| Formula | Space group | Theory | Result |
|---|---|---|---|
| RbLiHfSe$_3$ | Cmcm | r²SCAN+rVV10 | heat of formation -1.56 eV per atom |
| C$_{14}$H$_{13}$F$_2$N$_3$O$_2$S | P$\bar{1}$ | r²SCAN+rVV10 | nearest-neighbour H–N distance 1.01 angstrom; nearest-neighbour C–H distance 1.08 angstrom; nearest-neighbour C–N distance 1.31 angstrom; nearest-neighbour C–F distance 1.34 angstrom; nearest-neighbour spacing d(C–C) 1.36 angstrom; nearest-neighbour O–S distance 1.44 angstrom |